Calculated properties

At the r2SCAN level, Y8C3Te2 (space group P-1) shows a states at Fermi level with spin-orbit coupling of 0.52 per eV per atom.
According to r²SCAN+rVV10, C₁₁H₁₃NO₃ (space group P2₁, no. 4) has a mean Bader charge (C) of 0.23 e, a mean Bader charge (H) of 0.06 e, a mean Bader charge (O) of -0.97 e and a mean Bader charge (N) of -0.48 e.
According to r2SCAN, the (10-10) surface plane of intermetallic YAuSn (space group P6₃mc, no. 186) (a half-occupied layer of Y termination above AuSn) has a work function of 2.74 eV.
At the r2SCAN level, the (101) surface plane of Th₂AlH₄ (thorium aluminum hydride) (space group I4/mcm, no. 140) (H termination above H and, on the other side, Th termination above H) shows a mean surface energy of 1.14 J/m² and a mean tensile surface stress averaged over directions of 0.4 N/m.
At the r2SCAN level, intermetallic HfTi₄Ni (space group P4/mmm, no. 123) shows a permittivity at 633 nm (ε1) of -7.3 and a permittivity at 633 nm (ε2) of 18.
At the r²SCAN with HSE06 band edges level, carbon at the oxygen position in MgTe₂O₅ (space group Pbcn, no. 60) (4c site at fractional coordinates (0, 0.44, 0.25), growth optimized for forming this defect) (remark: further charges may be stable) shows a formation energy with Fermi level at valence band top (charge -2) of 8.57 eV.
According to r2SCAN, HoFe6Ga6 (space group Immm) has a mean Bader basin volume (Ho) of 15.1 Å³, a mean Bader basin volume (Fe) of 12.7 Å³ and a mean Bader basin volume (Ga) of 15.4 Å³.
According to GFN1-xTB (tight binding), Pt7Pb (space group Fm-3m) has a volume of 17.7 Å³/atom.
According to r²SCAN+U, Co3AuO6 (space group C2/m) has a density of 7.32 g/cm³ and an energy above competing phases of 125 meV/atom.
At the HSE06+D3 level, RbGaTe₂ (rubidium gallium telluride) (space group I-42d, no. 122) shows a formation energy of -0.77 eV/atom.
At the r2SCAN level, ThSi2-type yttrium disilicide (space group I4₁/amd, no. 141) shows a mean phonon frequency (Y) of 120 cm-1 and a mean phonon frequency (Si) of 261 cm-1.
According to r²SCAN+U, CoW₃(PO₄)₆ (space group R3, no. 146) has an electron density of states mass of 4.9 m_e, an effective density of conduction states at 300 K of 2.7e+20 per cm³, a distance to the next conduction band of its spin of 0.00 eV, a distance to the conduction bottom of the other spin of 0.19 eV, a hole mass of 13 m_e and a hole density of states mass of 4.5 m_e.
At the r2SCAN level, intermetallic TiFeAl (space group Pnma, no. 62) shows a field gradient Vzz (Al) of 1.79 ×10²¹ V/m², a field gradient's asymmetry (Al) of 0.46, a quadrupole coupling size (Al) of 6.35 MHz and a highest NQR line (Al) of 1.83 MHz.
At the r2SCAN level, KNaSi₂O₅ (space group P2₁/c, no. 14) shows an electrons per atom (filled shells, K 3p) of 6.0, a band centre from the valence band top (filled shells, K 3p) of -11.38 eV, an electrons per atom (filled shells, Si 3p) of 0.9, a band centre from the valence band top (filled shells, Si 3p) of -4.52 eV, an electrons per atom (filled shells, O 2p) of 5.2 and a band centre from the valence band top (filled shells, O 2p) of -2.52 eV.
According to r2SCAN, the (110) surface plane of Na₂Cd₃GeTe₃Se₃ (space group P1, no. 1) has a surface energy of 0.25 J/m2.
According to PBEsol, Cd₄S₂SeTe (space group P-4m2, no. 115) has an elastic constant C33 of 63.25 GPa, an elastic constant C44 of 21.17 GPa, a Poisson's ratio (Hill average) of 0.366, a longitudinal speed of sound in a polycrystal of 3.699 km/s, a transverse speed of sound in a polycrystal of 1.701 km/s and an elastic Debye temperature of 188.5 K.
At the r2SCAN level, CaMn2As2 (space group I4/mmm) shows a field gradient Vzz (Ca) of -0.067 ×10²¹ V/m², a field gradient's asymmetry (Ca) of 0.00, a quadrupole coupling size (Ca) of 0.066 MHz, a highest NQR line (Ca) of 0.014 MHz, a field gradient Vzz (Mn) of 2.62 ×10²¹ V/m² and a field gradient's asymmetry (Mn) of 0.00.
At the r2SCAN level, BiMg₂InO₆ (bismuth magnesium indium oxide) (space group R3, no. 146) shows a highest polar longitudinal frequency of 647 cm-1.
At the r2SCAN level, intermetallic TaCoNi₆ (space group P4/mmm, no. 123) shows a mean Bader charge (Ta) of 1.34 e, a mean Bader charge (Co) of 0.30 e and a mean Bader charge (Ni) of -0.27 e.
According to MACE-MPA-0 (machine-learned potential), NbCoGa2 (space group P4/mmm) (-3% uniaxial strain along [100]) has a lowest optical phonon at the zone centre (negative if imaginary) of 121.9 cm⁻¹.
According to the study of a defect in DD-RSH-CAM (with r²SCAN's lattice and size correction), fluorine in an interstitial position in cesium iodate (space group R3m, no. 160) has a defect's donor level by DD-RSH-CAM, below the conduction-band bottom of 4.01 eV, a defect's acceptor level by DD-RSH-CAM, above the valence-band top of 2.40 eV and a defect's deepest level by DD-RSH-CAM, from the nearer band edge of 2.40 eV.
According to r²SCAN+U, Sr₅Mn₃O₁₂F (space group P6₃/m, no. 176) has a site moments (Mn) of 1.55 μB.
According to r²SCAN+rVV10, Ti2NbBi (space group P4/mmm) has a shear modulus of 66 GPa and a Young's modulus of 169 GPa.
At the r2SCAN level, VMo₂Si (vanadium molybdenum silicide) (space group P4₂/mmc, no. 131) shows a permittivity at 633 nm (ε1) of 3.5 and a permittivity at 633 nm (ε2) of 39.